Ac3GeSe2 (Immm, #71)
functional: derived from Eliashberg theory (on r2SCAN's linear response, with PBEsol's spin-orbit correction)
thermodynamic critical magnetic field at 0 K: 0 mT